DFT results

| Formula | Symmetry | Theory | Result |
|---|---|---|---|
| orthorhombic Ca3GeO | #74 | r²SCAN0 | conventional cell volume 415.3 Å³; number of atoms in the cell 20 |
| orthorhombic CuPtB | #70 | r²SCAN | unit cell volume (48 atoms) 606.2 Å³; volume per atom 12.63 Å³ |
| monoclinic Sn2SiS4 | #4 | r²SCAN+rVV10 | cell volume V 341.2 Å³; number of atoms in the cell 14 |
| trigonal TiMoSi3C5 | #156 | r²SCAN | volume of the unit cell (10 atoms) 114.1 Å³; volume per atom 11.41 Å³ |
| tetragonal AgCsBrCl | #129 | r²SCAN+rVV10 | unit cell volume (8 atoms) 264.9 Å³ |
| 3R-MoSSe | - | PBE+D3(BJ) | unit cell volume (hexagonal axes) 164.7 Å³; number of formula units Z 3 |
| C15 W2Hf | - | r²SCAN | unit cell volume (Z = 8) 436.7 Å³; volume per atom 18.20 Å³ |
| orthorhombic Ag2SbAsS4 | #74 | r²SCAN | unit cell volume 643.8 Å³; number of formula units Z 4 |
| β-Ta2H | - | r²SCAN | unit cell volume 77.34 Å³; number of atoms in the cell 6 |
| Tl2SCl6 | Immm | r²SCAN | volume of the conventional unit cell 470.6 Å³; number of formula units Z 2; volume per atom 26.14 Å³ |
| trigonal HgCd2Se3 | #156 | GGA-PBEsol | unit cell volume 171.0 Å³; number of atoms in the cell 6 |
| Tc2FeAs | I-4 | GGA-PBE | volume of the conventional unit cell 447.4 Å³; number of formula units Z 8 |
| rhombohedral BiSn3LiTe5 | #160 | r²SCAN | unit cell volume (hexagonal axes, Z = 3) 955.4 Å³ |
| SrAuSi | P-6m2 | GGA-PBEsol | conventional cell volume (Z = 1) 71.80 Å³ |
| tetragonal ordered Hf0.75Zr0.25O2 | #115 | PET-OMat-S (machine-learned potential) | cell volume 135.9 Å³; number of atoms in the cell 12 |
| rhombohedral Sn18Zr30Si5Sb | #166 | r²SCAN | volume of the conventional unit cell (hexagonal axes) 3478 Å³; number of atoms in the cell 162 |
| rhombohedral In3BN4 | #166 | PET-OMat-S (machine-learned potential) | unit cell volume (hexagonal axes, Z = 3) 268.2 Å³ |
| monoclinic Al2ZnGeN4 | #6 | r²SCAN | unit cell volume 87.34 Å³; number of formula units Z 1 |
| rhombohedral Cd2Ba5Li4S9 | #160 | GGA-PBEsol | volume of the unit cell (hexagonal axes, Z = 3) 1528 Å³ |
| GaAl3SbAs3 | Pm | PET-MAD-S 1.6 (machine-learned potential) | volume of the conventional unit cell 195.8 Å³; number of atoms in the cell 8 |
| CaNb5In4 | P4/mmm | r²SCAN | unit cell volume (20 atoms) 432.2 Å³ |
| monoclinic GaAl2In2As5 | #5 | GGA-PBEsol | cell volume V 496.1 Å³; number of formula units Z 2 |
| orthorhombic K2Se3 | #71 | r²SCAN+rVV10 | unit cell volume 280.5 Å³; number of atoms in the cell 10 |
| Cu3PdN | Pm-3m | SevenNet-0 (machine-learned potential) | unit-cell volume (Z = 1) 58.34 Å³ |
| Zr2NbMoC3 | R3m | SevenNet-l3i5 (machine-learned potential) | cell volume (hexagonal axes, Z = 3) 283.0 Å³; volume per atom 13.48 Å³ |
| rhombohedral TaSn2LaO6 | #148 | r²SCAN | volume of the conventional unit cell (hexagonal axes, 30 atoms) 460.9 Å³ |
| cubic ZnCuNiMg | #216 | PET-OMat-S (machine-learned potential) | cell volume (Z = 4) 214.4 Å³; volume per atom 13.40 Å³ |
| tetragonal AlNaSe2 | #122 | HSE | unit cell volume (Z = 4) 424.8 Å³ |
| HfTi2Ni9 | P4/mmm | r²SCAN | unit cell volume 141.6 Å³; number of atoms in the cell 12 |
| Fe2Mo3O8 | P63mc | r²SCAN0 | cell volume V (Z = 2) 286.3 Å³ |
| rhombohedral ordered Cd0.5Zn0.5Te | #160 | GGA-PBEsol | conventional cell volume (hexagonal axes, 12 atoms) 372.1 Å³; volume per atom 31.01 Å³ |
| sapphire (Al2O3) | - | r²SCAN+rVV10 | volume of the conventional unit cell (hexagonal axes, Z = 6) 253.7 Å³ |